DFT results

Formula & Space group & Functional & Remark & Magnetic moment [μB/formula unit] \\
\hline
Ba$_2$ZnAs$_2$ & Ibam & PBE & - & 0.00 \\
Ru$_2$PtNi$_9$ & P4/mmm & r2SCAN & another spin order may be lower & 11.70 \\
vanadium(III) oxyfluoride (VOF) & P4$_1$2$_1$2 & WC & - & 2.00 \\
TiVO4 & I-4m2 & PBEsol & - & 0.94 \\
Mg$_2$NiBr$_6$ & C2/m & r²SCAN+U+rVV10 & - & 0.00 \\
LiTiO2 & I41/a & r²SCAN+U & - & 0.00 \\
SrMn$_2$As$_2$ & P$\bar{3}$m1 & PBEsol & not the ground state & 4.9 \\
CsRb$_2$CoF$_5$ & P4/mbm & PBE+U & another spin order may be lower & 3.00 \\
ThSnPo & P4/nmm & r²SCAN+rVV10 & - & 0.00 \\
La$_3$MgAl$_2$ & P$\bar{3}$m1 & r2SCAN & - & 0.00 \\
copper(II) hexafluorozirconate (CuZrF$_6$) & R$\bar{3}$ & AM05 & another spin order may be lower & 1.00 \\
SrAg3As2 & C2/m & r2SCAN & - & 0.00 \\
Zr$_3$Al$_4$C$_6$ & R$\bar{3}$m & r2SCAN & - & 0.00 \\
Ge$_2$SiN$_4$ & P2$_1$/m & r2SCAN & - & 0.00 \\
CsCl-type LaHg & Pm-3m & r2SCAN & - & 0.4 \\
CsAgPSe$_3$ & P2$_1$/c & r²SCAN+rVV10 & - & 0.00 \\